r2SCAN meta-GGA run on TaCr2Mn [F-43m, no. 216] finished: unit cell volume (16 atoms) = 203.9 Å³, volume per atom = 12.74 Å³
r2SCAN meta-GGA run on LaAlH6 [R-3, no. 148] finished: unit-cell volume (hexagonal axes, 24 atoms) = 230.9 Å³
HSE06 hybrid DFT run on TiCu3 [Pm-3m, no. 221] (remark: doubtful) finished: unit-cell volume (4 atoms) = 54.34 Å³
DFT (PBEsol) run on ordered InAs0.75P0.25 [Cm, no. 8] finished: unit cell volume (16 atoms) = 439.4 Å³, volume per atom = 27.46 Å³
TM run on cubic perovskite SrNbO3 [Pm-3m] finished: unit-cell volume = 66.07 Å³, number of atoms in the cell = 5, volume per atom = 13.21 Å³
rev-vdW-DF2 run on cubic lead titanate finished: unit cell volume (Z = 1) = 62.16 Å³
DFT (PBE) run on Co3Fe3P4 [Pmm2, no. 25] finished: unit cell volume (Z = 1) = 117.2 Å³
MACE-MPA-0 (machine-learned potential) run on delafossite CuScO2 [R-3m] finished: unit cell volume (hexagonal axes) = 157.4 Å³, number of atoms in the cell = 12
DFT (PBEsol) run on monoclinic aluminum niobate finished: volume of the unit cell (Z = 4) = 281.8 Å³
DFT (PBEsol) run on tetragonal tungsten disilicide [I4/mmm, no. 139] finished: conventional cell volume = 80.11 Å³, number of formula units Z = 2
r2SCAN meta-GGA run on Mg3V2O8 [R-3m] finished: conventional cell volume (hexagonal axes) = 426.8 Å³, number of formula units Z = 3
r²SCAN+D3(BJ) run on Ga2SeS [P-3m1, no. 164] finished: unit-cell volume = 183.7 Å³, number of formula units Z = 2